First-principles data

crystal, space group, system, functional, remark, result
MoTe2, P-6m2, "I on Te's site, site 2h at 1/3 2/3 0.08", r2SCAN+rVV10 with HSE06 band edges, -, emission width at 300 K (hole capture at charge 0) 0.19 eV
Al5Bi3O12, Ia-3d, "Cr-on-Al substitution (Cr_Al), Wyckoff 24d, x = 0.38, y = 0, z = 0.25", r2SCAN with HSE06 band edges, further charges may be stable, emission width at 300 K (hole capture at charge 0) 0.75 eV
SnCa2O4, Pbam, Ni-on-Sn substitution (Ni_Sn), r2SCAN with HSE06 band edges, further charges may be stable, emission width at 300 K (hole capture at charge -1) 0.59 eV